Computed values

beta-Mg2P2O7 (010) surface, Mg-terminated, with 2 O beneath | DFT (r2SCAN) | filled surface states above valence top 0.24 eV | empty surface states below conduction bottom 0.65 eV | tensile surface stress averaged over directions 0.6 N/m
KClO3 [Pnma], (011) surface, ending in O over O and Cl | DFT (r2SCAN) | filled surface states above valence top 0.15 eV | tensile surface stress averaged over directions 0.3 N/m